Simulation summary

* cesium bismuth molybdate (No. 49): r²SCAN unit cell volume (24 atoms) 404.2 Å³
* TaSiO4 (P321): r²SCAN volume of the conventional unit cell (72 atoms) 1011 Å³
* lanthanum yttrium oxide (No. 148): PBEsol volume of the unit cell (hexagonal axes, 30 atoms) 470.1 Å³, volume per atom 15.67 Å³
* Li$_2$Mg$_4$Hf$_9$N$_{14}$ (No. 164): r²SCAN conventional cell volume 321.3 Å³, number of formula units Z 1
* Al$_3$Ga$_5$Te$_2$Se$_2$S$_4$ (No. 1): PBE unit-cell volume 436.5 Å³, number of formula units Z 1
* GaB12C2 (R-3m): MACE-MPA-0 (machine-learned potential) volume of the unit cell (hexagonal axes, Z = 3) 351.2 Å³, volume per atom 7.805 Å³
* Na3Nb3MoTe8 (P63/mmc): r2SCAN+rVV10 unit cell volume (Z = 2) 779.7 Å³
* CoPd (R-3m): MACE-MPA-0 (machine-learned potential) unit cell volume (hexagonal axes) 80.74 Å³, number of formula units Z 3
* AuAlS$_2$ (No. 5): PET-OMAD-S (machine-learned potential) conventional cell volume 346.3 Å³, number of formula units Z 4
* TaAu$_4$ (No. 12): HSE06 volume of the unit cell 172.5 Å³, number of formula units Z 2
* HfZrW$_4$ (No. 216): r²SCAN unit-cell volume 440.3 Å³, number of formula units Z 4
* Pt$_2$ZnGe$_2$ (No. 164): r²SCAN unit cell volume 83.93 Å³, number of formula units Z 1